crystal, space group, method, result
monoclinic molybdenum tungsten titanium oxide MoWTi2O8, Cm, LDA, unit cell volume 283.4 Å³; number of formula units Z 2
W18BeAl2Si3, Pmmm, r2SCAN, unit cell volume 358.1 Å³; number of formula units Z 1
tetragonal HfIr5Al4 intermetallic, P4/mmm, OFR2, unit cell volume 140.7 Å³; number of formula units Z 1
tetragonal CaIr4Zn8 intermetallic, I4/mmm, r2SCAN, unit cell volume 407.2 Å³; number of atoms in the cell 26; volume per atom 15.66 Å³
trigonal Hg2GeSe, P-3m1, PBEsol, unit cell volume 190.7 Å³; number of atoms in the cell 8
orthorhombic cadmium diphosphide, -, r2SCANh, unit cell volume (12 atoms) 279.5 Å³
tetragonal Y2W intermetallic, I4/mmm, PBEsol, unit cell volume 151.7 Å³; number of formula units Z 2; volume per atom 25.28 Å³
rhombohedral Ga4SiGe3O14, R-3m, MACE-MPA-0 (machine-learned potential), unit cell volume (hexagonal axes) 641.0 Å³; number of atoms in the cell 66